Calculated properties

Task: estimate the DFT-r2SCAN result for orthorhombic Na₃NO₄ (sodium orthonitrate) (Pbca, No. 61).
Answer: electron density of states mass 0.53 m_e, effective density of conduction states at 300 K 9.7e+18 per cm³, distance to the next conduction band 1.17 eV, hole mass 25 m_e, hole density of states mass 27 m_e and effective density of valence states at 300 K 3.5e+21 per cm³

Q: What does r²SCAN+rVV10 give for trigonal Bi₂Y₄S₉ (P3̄c1, No. 165)?
A: The electron density of states mass is 4.3 m_e, the effective density of conduction states at 300 K is 2.2e+20 per cm³, the distance to the next conduction band is 0.00 eV, the hole mass is 0.75 m_e, the hole density of states mass is 0.68 m_e and the effective density of valence states at 300 K is 1.4e+19 per cm³.

Task: estimate the DFT-r2SCAN result for orthorhombic Ag₅YSe₄ (Immm, No. 71).
Answer: electron density of states mass 0.077 m_e, effective density of conduction states at 300 K 5.3e+17 per cm³, distance to the next conduction band 1.50 eV, hole mass 0.23 m_e, hole density of states mass 0.53 m_e and effective density of valence states at 300 K 9.8e+18 per cm³

Q: What does DFT-r2SCAN give for ZrO2 (C2/m)?
A: The electron density of states mass is 1.6 m_e, the effective density of conduction states at 300 K is 5.1e+19 per cm³, the distance to the next conduction band is 0.70 eV, the hole mass is 2.6 m_e, the hole density of states mass is 3.3 m_e and the effective density of valence states at 300 K is 1.5e+20 per cm³.

Q: What does r²SCAN+rVV10 give for triclinic C₁₈H₁₄ClNO₄ (P1̄, No. 2)?
A: The electron density of states mass is 17 m_e, the effective density of conduction states at 300 K is 1.8e+21 per cm³, the distance to the next conduction band is 0.03 eV, the hole mass is 3.1 m_e, the hole density of states mass is 7.1 m_e and the effective density of valence states at 300 K is 4.7e+20 per cm³.

Task: estimate the r²SCAN+rVV10 result for C13H20ClGaN2O2 (P-1).
Answer: electron density of states mass 6.7 m_e, effective density of conduction states at 300 K 4.4e+20 per cm³, distance to the next conduction band 0.02 eV, hole mass 22 m_e, hole density of states mass 11 m_e and effective density of valence states at 300 K 9.2e+20 per cm³

Task: estimate the DFT-r2SCAN result for monoclinic EuCa₂SbO₆ (Pc, No. 7).
Answer: electron density of states mass 13 m_e, effective density of conduction states at 300 K 1.2e+21 per cm³, distance to the next conduction band of its spin 0.00 eV, distance to the conduction bottom of the other spin 3.81 eV, hole mass 12 m_e and hole density of states mass 8.3 m_e

Task: estimate the DFT-r2SCAN result for Na2HF (R-3m).
Answer: electron density of states mass 0.57 m_e, effective density of conduction states at 300 K 1.1e+19 per cm³, hole mass 2.0 m_e, hole density of states mass 7.7 m_e and effective density of valence states at 300 K 5.4e+20 per cm³

Q: What does r²SCAN+rVV10 give for rhombohedral CaTlTeI (R3m, No. 160)?
A: The electron density of states mass is 3.8 m_e, the effective density of conduction states at 300 K is 1.9e+20 per cm³, the distance to the next conduction band is 0.40 eV, the hole mass is 0.53 m_e, the hole density of states mass is 0.55 m_e and the effective density of valence states at 300 K is 1e+19 per cm³.

Q: What does DFT-r2SCAN give for AuRhS2 (P2/c)?
A: The electron density of states mass is 0.74 m_e, the effective density of conduction states at 300 K is 1.6e+19 per cm³, the distance to the next conduction band is 0.26 eV, the hole mass is 0.29 m_e, the hole density of states mass is 0.59 m_e and the effective density of valence states at 300 K is 1.2e+19 per cm³.

Q: What does r²SCAN+rVV10 give for monoclinic UPa₂Rb₃As₆ (C2/m, No. 12)?
A: The electron density of states mass is 12 m_e, the effective density of conduction states at 300 K is 1e+21 per cm³, the distance to the next conduction band of its spin is 0.00 eV, the distance to the conduction bottom of the other spin is 0.42 eV, the hole mass is 2.1 m_e and the hole density of states mass is 4.3 m_e.

Task: estimate the r²SCAN+rVV10 result for Tl4YNp3Se8 (R-3m).
Answer: electron density of states mass 1.1 m_e, effective density of conduction states at 300 K 2.8e+19 per cm³, distance to the next conduction band of its spin 0.01 eV, distance to the conduction bottom of the other spin 0.35 eV, hole mass 0.98 m_e and hole density of states mass 1.4 m_e

Q: What does r²SCAN+rVV10 give for monoclinic Cu₂RbCs₃As₂ (Pm, No. 6)?
A: The electron density of states mass is 0.41 m_e, the effective density of conduction states at 300 K is 6.6e+18 per cm³, the distance to the next conduction band is 0.58 eV, the hole mass is 1.6 m_e, the hole density of states mass is 1.5 m_e and the effective density of valence states at 300 K is 4.7e+19 per cm³.

Q: What does r²SCAN+U give for rhombohedral Ni₂Ba₂RbF₉ (R3m, No. 160)?
A: The electron density of states mass is 14 m_e, the effective density of conduction states at 300 K is 1.3e+21 per cm³, the distance to the next conduction band of its spin is 0.05 eV, the distance to the conduction bottom of the other spin is 0.02 eV, the hole density of states mass is 33 m_e and the effective density of valence states at 300 K is 4.8e+21 per cm³.

Q: What does r²SCAN+rVV10 give for monoclinic In₂S₃ (indium(III) sulfide) (Cc, No. 9)?
A: The electron density of states mass is 0.22 m_e, the effective density of conduction states at 300 K is 2.6e+18 per cm³, the distance to the next conduction band is 1.14 eV, the hole mass is 1.2 m_e, the hole density of states mass is 2.0 m_e and the effective density of valence states at 300 K is 7.3e+19 per cm³.

Q: What does r²SCAN+rVV10 give for rhombohedral USc₃Tl₃Se₈ (R3̄m, No. 166)?
A: The electron density of states mass is 6.6 m_e, the effective density of conduction states at 300 K is 4.3e+20 per cm³, the distance to the next conduction band of its spin is 0.16 eV, the hole mass is 1.2 m_e, the hole density of states mass is 0.85 m_e and the effective density of valence states at 300 K is 2e+19 per cm³.